DFT results

With r²SCAN, we obtain for rhombohedral In$_{7}$Mg$_{2}$Ba$_{3}$ (No. 166) a cell volume V (hexagonal axes) of 1063 Å³ and a number of formula units Z of 3.

With PET-MAD-S 1.6 (machine-learned potential), we obtain for orthorhombic K$_{2}$RbH$_{3}$ (No. 71) a unit cell volume of 301.1 Å³ and a number of formula units Z of 2.

Calculations on half-Heusler RhTiSb with GGA-PBEsol yield a unit cell volume (12 atoms) of 223.3 Å³.

Calculations on trigonal PdCo$_{2}$Si$_{6}$ (No. 164) with GGA-PBE yield a volume of the conventional unit cell of 124.9 Å³ and a number of formula units Z of 1.

With GGA-PBEsol, we obtain for tetragonal GaNi$_{6}$Ta (No. 123) a volume of the conventional unit cell (8 atoms) of 91.39 Å³.

With r²SCAN, we obtain for In3PSb2 (I-4m2) a unit cell volume of 382.1 Å³ and a number of formula units Z of 2.

Calculations on rhombohedral AlGaP$_{2}$ (No. 166) with PET-OMAD-S (machine-learned potential) yield a cell volume (hexagonal axes) of 492.9 Å³ and a number of formula units Z of 6.

With GGA-PBEsol, we obtain for In2GaAlS6 (P-6m2) a cell volume of 206.5 Å³, a number of formula units Z of 1 and a volume per atom of 20.65 Å³.

Calculations on hexagonal WZrN$_{2}$ (No. 174) with PET-OMat-S (machine-learned potential) yield a unit cell volume of 142.7 Å³ and a number of atoms in the cell of 12.

With r2SCAN+D4, we obtain for trigonal BiTeBr (No. 156) a cell volume V (3 atoms) of 106.8 Å³ and a volume per atom of 35.60 Å³.

With GGA-PBE, we obtain for tetragonal CuNaCl$_{2}$ (No. 122) a volume of the conventional unit cell of 392.8 Å³ and a number of atoms in the cell of 16.

Calculations on tetragonal Pt$_{2}$Si (No. 139) with PET-OMAD-S (machine-learned potential) (remark: doubtful) yield a unit cell volume of 91.41 Å³, a number of formula units Z of 2 and a volume per atom of 15.23 Å³.

Calculations on trigonal TiHfN$_{2}$ (No. 164) with SevenNet-0 (machine-learned potential) yield a unit cell volume of 85.66 Å³ and a number of formula units Z of 2.

Calculations on CsBe4As3 (P4/mmm) with SevenNet-0 (machine-learned potential) yield a unit cell volume (8 atoms) of 153.6 Å³.

With r2SCAN+U, we obtain for monoclinic NiCuPbF$_{6}$ (No. 15) a conventional cell volume (Z = 4) of 512.3 Å³ and a volume per atom of 14.23 Å³.

Calculations on β-AlGaO$_{3}$ with r²SCAN yield a conventional cell volume (20 atoms) of 196.8 Å³ and a volume per atom of 9.840 Å³.